DFT results

When Mg<sub>3</sub>Ni<sub>3</sub>MnO<sub>8</sub> in R-3m is calculated with r2SCAN+U, the total magnetic moment is 0.00 μB/formula unit. We ran r2SCAN meta-GGA on BiNiO<sub>3</sub> in P2<sub>1</sub>/c (remark: the magnetic order is undecided) and found that its total magnetic moment is 1.0 μB/formula unit. We ran HSE06 hybrid DFT on Co<sub>4</sub>Pt<sub>3</sub>Pd<sub>2</sub>Ni in P4/mmm (remark: doubtful: the cells may be in different spin or electronic states, so their differences needn't come from the stated change; another spin order may be lower) and found that its total magnetic moment is 11.62 μB/formula unit. When Ni8RuRh2 in C2/m is calculated with r2SCAN meta-GGA, the total magnetic moment is 9.44 μB/formula unit.